Calculated properties

LiScNiSi (space group F-43m, no. 216) by rev-vdW-DF2 → volume of the unit cell (16 atoms) 210.3 Å³
Ca7ScF16 (space group Fm-3m, no. 225) by PBE0 → volume of the conventional unit cell (Z = 4) 1289 Å³, volume per atom 13.43 Å³
Ca2PtZn6 (space group P-3m1, no. 164) by r²SCAN → cell volume V (9 atoms) 161.0 Å³
YZrSb (space group I4/mmm, no. 139) by r²SCAN → volume of the conventional unit cell 305.0 Å³, number of formula units Z 4
KCu2VS4 (space group Ama2, no. 40) by GGA-PBE → volume of the unit cell (Z = 4) 737.3 Å³
SrCdSn2O6 (space group R3) by GGA-PBEsol → conventional cell volume (hexagonal axes, 30 atoms) 386.1 Å³
krypton (space group Im-3m, no. 229) by r2SCAN+D3(BJ) → unit-cell volume 91.57 Å³, number of atoms in the cell 2
LaAlCN2O2 (space group P3m1, no. 156) by r2SCAN+rVV10 → volume of the conventional unit cell 91.36 Å³, number of atoms in the cell 7
Cs2KRbTe6 (space group Cm, no. 8) by vdW-DF-cx → cell volume V 825.5 Å³, number of formula units Z 2
CdZn2Se3 (space group Cc, no. 9) by r2SCAN+rVV10 → unit cell volume (24 atoms) 582.0 Å³
SrCaNb2O6 (space group P4/mmm, no. 123) by r²SCAN → volume of the unit cell (10 atoms) 129.7 Å³
InZr2TiN5 (space group Cmcm) by r²SCAN → unit cell volume (Z = 4) 429.5 Å³
aluminum diboride (space group P6/mmm, no. 191) by vdW-DF2 → conventional cell volume 26.35 Å³, number of formula units Z 1, volume per atom 8.783 Å³
Ti2Se3 (space group R-3c, no. 167) by GFN1-xTB (tight binding) → volume of the unit cell (hexagonal axes) 604.1 Å³, number of atoms in the cell 30, volume per atom 20.14 Å³
CdRhNiHg (space group F-43m, no. 216) by HSE → unit-cell volume (Z = 4) 252.3 Å³, volume per atom 15.77 Å³
manganese (space group Fm-3m, no. 225) by MACE-MPA-0 (machine-learned potential) → cell volume (4 atoms) 45.13 Å³, volume per atom 11.28 Å³